| Crystal | Symmetry | Functional | Remark | Total magnetic moment per formula unit [μB] |
|---|---|---|---|---|
| triclinic Al4Si13O32 | P1 | DFT-r2SCAN | - | 0.00 |
| tetragonal ThUHg6 | P4/mmm | DFT-PBE | - | 0.00 |
| trigonal CaMg2P2 | P-3m1 | r2SCAN+rVV10 | - | 0.00 |
| AgCrSe2 | P63mc | BEEF-vdW | the magnetic order is undecided | 3.0 |
| triclinic CuV2O6 | P-1 | r2SCAN+U | the magnetic order is undecided | 1.00 |
| V2NiCu | P4/mmm | DFT-r2SCAN | - | 0.00 |
| Fe13Zn3 | Amm2 | DFT-r2SCAN | - | 34.12 |
| rhombohedral PdCrSe3 | R-3 | r2SCAN+rVV10 | - | 0.00 |
| Zr6TiV3Ag2 | I4mm | DFT-PBEsol | doubtful | 0.49 |
| rhombohedral NiFe | R-3m | DFT-r2SCAN | - | 0.00 |
| hexagonal Ba2PdCu | P63/mmc | r2SCAN+rVV10 | - | 0.00 |
| tetragonal Mn2Fe2PtNi5 | P4mm | RPBE | another spin order may be lower | 16.12 |
| orthorhombic ScMoO4 | Pbcn | r2SCAN0 | the magnetic order is undecided | 0.00 |
| monoclinic Sc2Ta3Ge4 | P21/c | r2SCAN+rVV10 | - | 0.00 |
| inverse perovskite Sc3AlC | - | r2SCAN+rVV10 | - | 0.00 |
| Ca3N2 | Ia-3 | r2SCAN+rVV10 | - | 0.00 |
| Si2As2O7 | P-3 | r2SCAN+rVV10 | - | 0.00 |
| tetragonal Ti3RuCd2 | P4/mmm | DFT-r2SCAN | - | 0.20 |
| triclinic LiGaMo2O8 | P-1 | r2SCAN+rVV10 | - | 0.00 |
| BaMnO3 | P63mc | revPBE+D3 | in its own antiferromagnetic order | 0.00 |
| monoclinic Co3PtNi4 | Cm | DFT-r2SCAN | another spin order may be lower | 8.85 |
| orthorhombic TiNbVN3 | Imm2 | DFT-PBE | another spin order may be lower | 0.68 |
| cubic Ba2MgUO6 | Fm-3m | DFT-r2SCAN | - | 0.00 |
| TlYMnSe3 | Cmcm | r2SCAN+rVV10 | - | 0.00 |
| orthorhombic La2YIrO7 | Ama2 | DFT-PBEsol | another spin order may be lower | 1.89 |
| tetragonal HfWFe2 | P4/mmm | WC | another spin order may be lower | 1.96 |
| rhombohedral AlS | R3m | r2SCAN+D4 | - | 0.00 |
| GdI3 | C2/m | r2SCAN+rVV10 | - | 0.00 |
| hexagonal CoO | - | r2SCAN+U | - | 0.00 |
| tetragonal Sc5CN4 | I4/m | DFT-r2SCAN | - | 0.00 |
| rhombohedral BaYbTe2 | R-3m | DFT-PBE | - | 0.00 |
| tetragonal MnNi3Al4 | P4/mmm | DFT-r2SCAN | - | 0.00 |